Simulation summary

zinc-blende InP, P-on-In antisite adjacent to a Sn-on-In substitution by HSE06 -> binding energy of the complex (P_In (q = +2) + Sn_In (q = +1) -> (P_In-Sn_In) (q = +3), > 0 is attractive) -0.58 eV, binding energy of the complex (P_In (q = +1) + Sn_In (q = +1) -> (P_In-Sn_In) (q = +2), > 0 is attractive) -0.13 eV, binding energy of the complex (P_In (q = 0) + Sn_In (q = +1) -> (P_In-Sn_In) (q = +1), > 0 is attractive) 0.28 eV
matlockite-type SrClF (P4/nmm), O on F's site, in the growth that favours it most by r2SCAN with HSE06 band edges -> formation energy (EF = Eg/2) 0.15 eV
SrFe3(CO3)4 (R3, #146) by r2SCAN+U and HSE06 -> strongest infrared line wavenumber 1373 cm-1, infrared intensity IIR of the strongest IR-active phonon 8203 km/mol, ΣI_IR 16609 km/mol, highest polar LO phonon frequency 1603 cm-1
ordered AgInTe1.5Se0.5 (C2, #5), p-type conduction by r2SCAN + spin-orbit coupling (remark: The undoped crystal's own electrons and holes change the coefficient by 10 μV/K or more up to 10¹⁸ per cm³ at 600 K and up to 10¹⁹ at 900 K, and the second set's often at heavier doping and lower temperature too. Those values, of which some even have their sign reversed, hang on the gap, and on giving electrons and holes the same relaxation time. r2SCAN usually makes a gap too narrow. HSE06 gives these bands a gap of 0.79 eV) -> thermopower at 900 K for a doping level of 1e+18 cm⁻³ -106 uV/K, thermopower at 900 K for a doping level of 1e+19 cm⁻³ 336 uV/K, thermopower at 900 K for a doping level of 1e+20 cm⁻³ 245 uV/K, thermopower at 900 K for a doping level of 1e+21 cm⁻³ 102 uV/K
ScGaO3 (C2/m) by a fit to the RPA's screening (on r2SCAN's bands) -> range-separation parameter μ 1.44 Å⁻¹
V2SiC (P63/mmc, #194), double counting: fixed, bands: pbesol, kelvin: 600 by PBEsol+DMFT at 600 K with a fixed double counting, paramagnetic -> calculated paramagnetic-phase band gap from dynamical mean-field theory 0.0 eV, mass renormalisation factor within DMFT 1.19, Sommerfeld constant per formula unit calculated within DMFT 6.5 mJ/(mol K²), largest persistent on-site moment along one axis in the paramagnetic DMFT solution 0.10 μ_B, maximum DMFT instantaneous local moment √⟨m_z²⟩ 1.77 μ_B
H-phase Ti2AlN, -2% uniaxial deformation along [1-100] by MACE-MPA-0 (machine-learned potential) -> elastic strain energy 4.478 meV atom⁻¹, uniaxial tensile stress (negative in compression) -5.444 GPa
NaPrO2 (sodium praseodymium oxide) (I41/amd, #141), Mg-on-Na substitution, under the most favorable growth conditions for the defect by r2SCAN with HSE06 band edges (remark: further charges may be stable) -> formation energy (EF = Eg/2) -0.03 eV
scheelite-type SrMoO4, La-on-Sr substitution by r2SCAN with HSE06 band edges (remark: further charges may be stable) -> 300 K emission peak width (FWHM) for capture of a VBM hole by the 0 charge state 0.69 eV
C11H20AuClN4O (P-1) by r2SCAN+rVV10 -> electron density-of-states effective mass 3.6 m0, conduction band effective density of states Nc at 300 K 1.7e+20 cm⁻³, energy of the next conduction band above the lowest one 0.93 eV, valence-band hole effective mass 2.9 m0, m*_DOS,h 5.1 m0, effective density of states in the valence band at 300 K 2.9e+20 cm⁻³
intermetallic ErHg2 (P6/mmm, #191) by r2SCAN -> net spin magnetic moment with spin-orbit coupling, excluding 4f moments 0.14 μB per formula unit
Cd2ZnSe2Te (I-4m2) by Stillinger-Weber (force field) -> lowest zone-centre optic mode frequency (negative when imaginary) 69.59 cm-1
ordered Cs2.5Rb0.5Bi (P-6m2, #187) by r2SCAN+rVV10 -> calculated band gap Eg 0.1 eV
Hf2Pd3Cu (P4mm) by r2SCAN -> interband imaginary permittivity ε″ at 0.5 eV 58, interband imaginary permittivity ε″ at 0.75 eV 27, interband imaginary permittivity ε″ at 1 eV 24, interband imaginary permittivity ε″ at 1.25 eV 13, interband imaginary permittivity ε″ at 1.5 eV 7.3, interband imaginary permittivity ε″ at 2 eV 6.8
Cd2GeO4 (Pnma), (210) surface by r2SCAN -> surface IP 7.2 eV
Cu2CoO3 (copper cobalt oxide) (Pmmn, #59) by r2SCAN+U -> average Bader volume of Cu 9.7 Å^3, average Bader volume of Co 9.2 Å^3, average Bader volume of O 10.8 Å^3
Pt2Ag3Au4 (C2/m) by r2SCAN -> mean Bader effective charge QB of Pt -0.21 e, mean Bader effective charge QB of Ag 0.28 e, mean Bader effective charge QB of Au -0.10 e
intermetallic Sr4AuZn3 (Pmm2, #25), biaxial ε∥ = -2%, (001) plane by vdW-DF-C09 (remark: doubtful) -> elastic strain energy 4.143 meV atom⁻¹
V2PtGe (vanadium platinum germanide) (P4/mmm, #123) by r2SCAN -> total DOS at the Fermi energy calculated with SOC 0.47 per eV per atom
CrMoO3 (chromium molybdenum oxide) (R-3, #148) by r2SCAN+U -> mass per unit volume 6.02 g/cm³, formation energy ΔEcp relative to the most competing phases 2 meV atom⁻¹
LiMn2Hg (Fm-3m) by r2SCAN -> average volume per atom 17 Å3/atom
Fe4Ti2O9 (iron titanium oxide) (P1, #1) by r2SCAN+U -> maximum on-site magnetic moment 3.89 μ_B, saturation magnetization 0.00 T, energy of the lowest non-ferromagnetic order relative to the ferromagnetic state -125 meV per magnetic atom
Zr3CoGe2 (zirconium cobalt germanide) (Pnma, #62) by r2SCAN -> N_4d(EF) of Zr in states/(eV·Zr atom) 0.68, N_3d(EF) of Co in states/(eV·Co atom) 0.69, N_4s(EF) of Ge in states/(eV·Ge atom) 0.006, N_4p(EF) of Ge in states/(eV·Ge atom) 0.14
ordered ZnSe0.25Te0.75 (Amm2, #38) by r2SCAN (remark: without LO-TO splitting) -> highest-frequency Γ mode without LO–TO splitting 193 cm-1